Crystal; Space group; Case; Theory; Remark; Result
Y₆C₂NO₃; C2/m; external pressure of 2 GPa; SevenNet-0 (machine-learned potential); -; lowest optical phonon frequency at Γ (imaginary shown as negative) 112.4 cm-1
Rb₂K₂CdP₂; R3̄m; -; r²SCAN; -; "lowest optical phonon frequency at Γ (imaginary shown as negative) 44.38 cm-1; mean phonon thermal conductivity κph at a temperature of 300 K 0.828 W m⁻¹ K⁻¹; phonon thermal conductivity perpendicular to the c-axis at 300 K 0.839 W m⁻¹ K⁻¹; phonon thermal conductivity along the c-axis at 300 K 0.805 W m⁻¹ K⁻¹; average lattice thermal conductivity of the isotopically pure crystal at 300 K 0.831 W m⁻¹ K⁻¹"
Cu4SSeTe2; P3m1; -; PBEsol; -; lowest optical phonon frequency at Γ (imaginary shown as negative) 32.22 cm-1
ZrSnSSe3; P3m1; -; LDA; -; lowest optical phonon frequency at Γ (imaginary shown as negative) 24.11 cm-1
gold difluoride; Cmce; uniaxial strain ε = +1% along [001]; r2SCAN+D3(BJ); -; lowest optical phonon frequency at Γ (imaginary shown as negative) -115.4 cm-1
HfMnAu4; P4/mmm; at 16 GPa; MACE-MPA-0 (machine-learned potential); -; lowest optical phonon frequency at Γ (imaginary shown as negative) 72.00 cm-1
LiMgZrAu; F4̄3m; -; PBEsol; -; lowest optical phonon frequency at Γ (imaginary shown as negative) 145.6 cm-1
MnPSe; Pmn2₁; -; MACE-MPA-0 (machine-learned potential); doubtful: it relaxed to a cell whose proportions differ from the given one's by over 8%; lowest optical phonon frequency at Γ (imaginary shown as negative) 106.9 cm-1